DFT results

crystal  space group  theory  result
TlCuS  Cmcm  r2SCAN+rVV10  volume of the unit cell 292.4 Å³; number of atoms in the cell 12
BaCu2Te2  Pnma  r2SCAN  unit-cell volume 517.6 Å³; number of atoms in the cell 20
In3P3Se4S8  C2  HSE06+D3  unit cell volume (Z = 2) 870.5 Å³; volume per atom 24.18 Å³
Si  C2/m  BEEF-vdW  conventional cell volume (12 atoms) 260.7 Å³; volume per atom 21.73 Å³
Pt2Ge  P4/nmm  r2SCAN  unit cell volume 95.22 Å³; number of formula units Z 2
CaScAu4Ga2  R-3m  r2SCAN  unit cell volume (hexagonal axes) 460.1 Å³; number of atoms in the cell 24
BaIrIn4  Pmma  r2SCAN  volume of the unit cell 307.6 Å³; number of atoms in the cell 12
AuSiF6  P-1  r2SCAN+rVV10  cell volume (Z = 1) 96.24 Å³; volume per atom 12.03 Å³
BiInS3  P21/m  PBEsol  cell volume V (10 atoms) 250.3 Å³
AgTcO4  I-42m  r2SCAN+rVV10  conventional cell volume (12 atoms) 174.4 Å³
Sr3IrN3  P63/m  r2SCAN+D3(BJ)  unit cell volume (Z = 2) 266.9 Å³
Tl3AsSe3  Cm  r2SCAN+rVV10  volume of the conventional unit cell 430.1 Å³; number of formula units Z 2
Ba2CaTe3  P-3m1  LDA  volume of the unit cell 221.4 Å³; number of formula units Z 1
YGa2  P6/mmm  PW91  cell volume 63.70 Å³; number of formula units Z 1
CdZn3S2Te2  Pm  HSE06  cell volume V 205.8 Å³; number of formula units Z 1; volume per atom 25.72 Å³
Sr3CaZn2N3Cl3  Cm  PET-MAD-S 1.6+D3(BJ) (machine-learned potential)  cell volume V 461.1 Å³; number of formula units Z 2
PtPd2NiSi4  Pm  PBEsol  cell volume (Z = 1) 111.9 Å³
PtSe  P42/m  HSE06  conventional cell volume (16 atoms) 314.2 Å³
SnSiO4  Pmn21  PET-MAD-S 1.6 (machine-learned potential)  cell volume 118.5 Å³; number of formula units Z 2
SnSi2CGe2  P3m1  rev-vdW-DF2  unit-cell volume 110.2 Å³; number of formula units Z 1; volume per atom 18.37 Å³
Pd2In3Pb  Fmm2  MACE-MPA-0 (machine-learned potential)  unit cell volume (24 atoms) 524.0 Å³
face-centered cubic Li  -  revPBE  volume of the conventional unit cell 84.60 Å³; number of atoms in the cell 4
Ba2HfTiO6  Pmm2  PET-MAD-S 1.6 (machine-learned potential)  unit cell volume (10 atoms) 138.2 Å³; volume per atom 13.82 Å³
HfNi7As2  I4/mmm  r2SCAN  unit cell volume 260.4 Å³; number of formula units Z 2